Within r2SCAN+rVV10, KNiF3(100) with a Mn3Ga(001) overlayer is found to have a minimum interfacial distance of 2.14 angstrom and an interface dipole Δ of 0.19 eV. I4/mmm TiAl3(112) on I-42d CuBS2(101) was studied in r2SCAN+rVV10, where its minimum interfacial distance equals 2.35 angstrom and its interface dipole Δ equals -0.112 eV. Within r2SCAN+rVV10, CaNb2O6(010) with a Mo(110) overlayer is found to have a minimum interfacial distance of 2.08 angstrom and an interface dipole Δ of 0.247 eV. Within r2SCAN+rVV10, Pm-3m HfIr3(100) on P-4m2 CdZnTe2(001) [zincblende (100)] is found to have a minimum interfacial distance of 2.49 angstrom and an interface dipole Δ of 0.43 eV. Within r2SCAN+rVV10, Ccce AuSn4(010) on P213 RuSi(100) is found to have a minimum interfacial distance of 2.66 angstrom and an interface dipole Δ of -0.257 eV. Within r2SCAN+rVV10, Ca4As2O(101) with a NiGe(001) overlayer is found to have a minimum interfacial distance of 2.47 angstrom and an interface dipole Δ of 2.15 eV. AlInAs2(001) [zincblende (100)] with a TiAl3(001) overlayer was studied in r2SCAN+rVV10, where its minimum interfacial distance equals 2.53 angstrom and its interface dipole Δ equals 0.35 eV. Rb2HgO2(001) with an YP(100) overlayer, fit 2 was studied in r2SCAN+rVV10, where its minimum interfacial distance equals 3.55 angstrom and its interface dipole Δ equals 1.23 eV. Mg3P2(110) with an Y2C3(110) overlayer was studied in r2SCAN+rVV10, where its minimum interfacial distance equals 2.23 angstrom and its interface dipole Δ equals -0.38 eV. Within r2SCAN+rVV10, trigonal Si3N4(10-10) with a V6Si5(011) overlayer is found to have a minimum interfacial distance of 1.77 angstrom and an interface dipole Δ of -1.60 eV. Cmcm ZrSi2(021) on I4/mmm Bi2O2Se(101) was studied in r2SCAN+rVV10, where its minimum interfacial distance equals 1.66 angstrom. Within r2SCAN+rVV10, Fm-3m HoS(100) on Cmc21 SrBi2Ta2O9(100) is found to have a minimum interfacial distance of 2.14 angstrom and an interface dipole Δ of -3.73 eV.